First-principles data

[r2SCAN] Ag₅MgS₄ [Immm]: width of hyperbolic range = 0.23 eV, mean interband ε2 from 800 to 2500 nm = 4.5